Simulation summary

Calculations on Cs₂AgAuS₂ [Ama2] with DFT (PBEsol) yield a conventional cell volume (48 atoms) of 1347 Å³.